DFT results

With r2SCAN, we obtain for Ag3Al4 (#12) a nearest neighbours (Ag–Al) of 2.75 Å. With r2SCAN, we obtain for CaWB3 (#11) a nearest neighbours (B–B) of 1.74 Å, a nearest neighbours (W–B) of 2.29 Å and a nearest neighbours (Ca–B) of 2.62 Å.